First-principles data

ScV2O6 (space group Cm); r2SCAN+U and HSE06 (remark: signs depend on the cell's orientation); piezoelectric stress coefficient (e11) -0.12 C/m²; piezoelectric stress coefficient (e12) 0.46 C/m²; piezoelectric stress coefficient (e13) -0.07 C/m²; piezoelectric stress coefficient (e15) 0.09 C/m²; piezoelectric stress coefficient (e24) 0.92 C/m²; piezoelectric stress coefficient (e26) 0.35 C/m²
F-43m InAs(110) on I-42d CdSnAs2(110); hybrid DFT (HSE06) (remark: not checked against measurements); valence offset (film less substrate) -0.06 eV; conduction offset (film less substrate) 0.04 eV
I4/mmm MoSi2(001) on Pm-3m NdCd(110); r2SCAN+rVV10; work of separation 2.94 J/m²; shortest distance across 2.73 Å; contact potential 1.10 eV
tetragonal AuPt2Zn (space group P4/mmm); DFT-PBEsol (remark: without LO-TO splitting); top optical phonon 188 cm⁻¹
GeSe(100) (Pnma)/La2Pd2O5(111) (P4_2/m) heterojunction; r2SCAN+rVV10 with HSE06 band edges; valence offset (film less substrate) 1.34 eV; conduction offset (film less substrate) -0.186 eV
Cr2Fe3Ge2 (space group R3m); DFT (r2SCAN); states at the Fermi level 0.32 per eV per atom
LuBiO3 (space group R3c); DFT (r2SCAN); static permittivity 27.1
monoclinic ErCu(TeO3)2Br (space group P2_1/c); r2SCAN+U; mean spins with what they induce (Cu) 1 μB
tetragonal CaGaN (space group P4_2/mmc); PET-OMAD-S (machine-learned potential); energy of formation -0.50 eV per atom
tetragonal Sc2Mg2CuAgAu2 (space group P-4m2), (100) face, top layer ScMgCuAu, then ScMgAgAu and, on the other side, top layer ScMgAgAu, then ScMgCuAu; DFT (r2SCAN); mean surface energy 1.18 J/m²; mean tensile surface stress averaged over directions 0.9 N/m
InSnSb2 (space group Cmmm); PET-MAD-S 1.6 (machine-learned potential) (remark: without LO-TO splitting); top optical phonon 126 cm⁻¹
BaCa2LaRu (space group P4/mmm); DFT (r2SCAN); net moment 0.22 μB per atom
tetragonal Ca2LaN (space group P4/nmm), neutral nitrogen vacancy, N-rich growth conditions; r2SCAN+rVV10; defect formation energy 3.34 eV
tetragonal Ba2RuN2 (space group I4/mmm); hybrid DFT (HSE06); theoretical least direct gap 0.28 eV; theoretical band gap with spin-orbit coupling 0.27 eV; theoretical least direct gap with spin-orbit coupling 0.29 eV
orthorhombic FeCoB2 (space group Pmc2_1); DFT (r2SCAN); energy of formation -0.23 eV per atom
bixbyite Y2O3, tantalum diffusing interstitially, net charge +5; DFT (r2SCAN) (remark: r2SCAN's barrier changed by -0.42 eV from the smaller supercell to the larger, so it may not be converged in the cell's size; In r2SCAN a form with the displaced host atom further from the guest, or the host further rearranged, lies up to 0.8 eV below the lowest compact form); migration barrier (in all three dimensions) 1.82 eV
monoclinic Hg3TaSe2F6 (space group C2/m); r2SCAN+rVV10 shifted to the HSE06 gap; refractive index at long wavelengths 2.47; electronic permittivity 6.12; refractive index at 589 nm 2.31; birefringence at long wavelengths 0.414; birefringence at 589 nm 0.391; onset of direct absorption at 1 per μm 0.95 eV
hexagonal SrY2Si6 (space group P6/mmm); DFT (r2SCAN); width of hyperbolic range 0.00 eV; mean interband ε2 from 800 to 2500 nm 49
Cu2Cr3SbS8 (space group R-3m); hybrid DFT (HSE06); theoretical least direct gap 0.26 eV
monoclinic Li2SnSe3 (space group Cc), temperature: 300, mass of: Li, mass: 28.0; Boltzmann equation in the hybrid HSE06, with Li's mass set to 28; mean lattice thermal conductivity at 300 K by the Boltzmann equation in HSE06, with one element's mass changed 2.10 W/(m K); lattice thermal conductivity in its best direction at 300 K by the Boltzmann equation in HSE06, with one element's mass changed 2.71 W/(m K); lattice thermal conductivity in its worst direction at 300 K by the Boltzmann equation in HSE06, with one element's mass changed 1.79 W/(m K); ratio of the best direction's lattice thermal conductivity to the worst's at 300 K by the Boltzmann equation in HSE06, with one element's mass changed 1.52; mean lattice thermal conductivity with one isotope of each element at 300 K by the Boltzmann equation in HSE06, with one element's mass changed 2.13 W/(m K); mean width of the phonons, as a share of their frequency, at 300 K by the Boltzmann equation in HSE06, with one element's mass changed 2.30 %
cubic IrGe (space group P2_13), cell parameters taken from CoGe; WC; density of states within about 0.2 eV of the Fermi level 0.103 states/eV per atom
Fm-3m ThGe(100) on F-43m GaAs(110); r2SCAN+rVV10; shortest distance across 2.56 Å; interface dipole -0.44 eV
monoclinic Mg2Rh4Ga3 (space group C2/m); DFT (r2SCAN) (remark: metallic, and in good metals electrons carry most of the heat); bulk over shear modulus 2.03; longitudinal sound speed 5.29 km/s; transverse sound speed 2.88 km/s; mean sound speed 3.21 km/s; Debye temperature 391 K; minimum lattice thermal conductivity 1.0 W/(m K)
Tm0.6B0.4O1.5 gate dielectric on Si; DFT (r2SCAN) (remark: a learned potential made the glass; this method failed its lab check); insulator density 6.753 g/cm³; insulator's optical permittivity 3.175